r²SCAN predicts that Ti5AgSb3 in P63/mcm (remark: metallic, and in good metals electrons carry most of the heat) has a bulk over shear modulus of 1.84, a longitudinal sound speed of 5.18 km/s, a transverse sound speed of 2.91 km/s, a mean sound speed of 3.23 km/s, a Debye temperature of 365 K and a minimum lattice thermal conductivity of 0.88 W/(m K).